First-principles data

CuAlSiTe4 (space group #82), -2% isotropic strain within the (001) plane
functional: M06-HF
calculated smallest direct gap: 6.858 eV